First-principles data

Q: What does PBEsol give for ordered Hf0.5Ti0.5C (P4/mmm)?
A: The volume of the unit cell (4 atoms) is 44.64 Å³.